DFT results

Cu$_3$EuO$_4$ (space group Pm$\bar{3}$n) was studied in r2SCAN+U, where its proportion of the positive part of the thermal expansion coefficient α at 300 K cancelled by phonons with Grüneisen parameter γ < 0, from r2SCAN with a Hubbard U correction equals 0.00 %, its average linear thermal expansivity at T = 300 K from a full QHA calculation with r2SCAN+U equals 10.1 ppm/°C and its thermoelastic relaxation strength at 300 K (r2SCAN+U) equals 12.81 parts per thousand.
TiNiF$_6$ (space group R$\bar{3}$) was studied in r2SCAN+U, where its proportion of the positive part of the thermal expansion coefficient α at 300 K cancelled by phonons with Grüneisen parameter γ < 0, from r2SCAN with a Hubbard U correction equals 0.00 %, its maximum eigenvalue of the thermal expansion tensor at 300 K calculated with r²SCAN+U equals 46.7 ppm/°C, its minimum directional thermal expansion coefficient at 300 K (r2SCAN+U) equals -4.2 ppm/°C and its r2SCAN+U linear CTE along the least expanding axis at 300 K equals -4.2 ppm/°C.